Simulation summary

Sc2SbFeO6 (Cm, #8) by DFT-PBE (remark: another spin order may be lower) -> magnetic moment per formula unit 5.0 μB
NbNi4Co (F-43m) by GAM -> magnetic moment per formula unit 2.14 μB
GeTeSe (Pmm2, #25) by r2SCAN+rVV10 -> magnetic moment per formula unit 0.00 μB
zircon-type USiO4 by r2SCAN+U -> magnetic moment per formula unit 0.00 μB